DFT results

| formula | space group | system | functional | remark | result |
|---|---|---|---|---|---|
| MgO(100) (Fm3̄m) with a MgF₂(100) (P4₂/mnm) overlayer | - | - | r2SCAN+rVV10 with HSE06 band edges | - | valence band offset (film relative to the substrate) -4.87 eV; conduction band offset (film relative to the substrate) -1.93 eV |
| BaSc₂F₈ | #12 | holes in the valence band | HSE06+SOC | The holes are so heavy that they may hop rather than move in bands, which the calculation assumes | max. power factor/τ (T = 300 K) 9.3 ×10¹⁰ W/(m K² s); max. power factor/τ (T = 600 K) 6.7 ×10¹⁰ W/(m K² s); max. power factor/τ (T = 900 K) 5.7 ×10¹⁰ W/(m K² s) |
| AuF | P21/m | - | r2SCAN+rVV10 | - | electronic density of states N(EF) with SO coupling 0.06 per eV per atom |
| Zr2CoPTe | P63/mmc | - | DFT-r2SCAN | - | absolute value of the nuclear quadrupole coupling constant of cobalt 7.12 MHz; highest NQR transition frequency for Co 1.53 MHz; principal component of the electric field gradient at the phosphorus site 1.33 ×10²¹ V/m²; EFG asymmetry parameter η at the P site 0.00; principal component of the electric field gradient at the tellurium site 8.36 ×10²¹ V/m²; EFG asymmetry parameter η at the Te site 0.00 |